First-principles data

Calculations on Cs<sub>3</sub>AgF<sub>6</sub> (I4/mmm, tetragonal) with DFT-r2SCAN yield a unit cell volume of 440.2 Å³ and a number of formula units Z of 2.

With SevenNet-0 (machine-learned potential), we obtain for B2 WMo (Pm-3m) a unit cell volume of 32.13 Å³, a number of atoms in the cell of 2 and a volume per atom of 16.07 Å³.

Calculations on Na<sub>3</sub>LiNp<sub>2</sub>Se<sub>6</sub> (C2/m, monoclinic) with r2SCAN+rVV10 yield a unit cell volume of 598.8 Å³, a number of formula units Z of 2 and a volume per atom of 24.95 Å³.

With SCAN+rVV10, we obtain for PtAuPb2 (P-3m1) a unit cell volume of 92.55 Å³ and a number of atoms in the cell of 4.